Calculated properties

Formula  Symmetry  Method  Remark  Energy relative to the ordered R-3m structure [meV per atom]
Zr3TaSe8  C2/m  SevenNet-0 (machine-learned potential)  doubtful: it includes the strain energy of another functional's geometry  0.371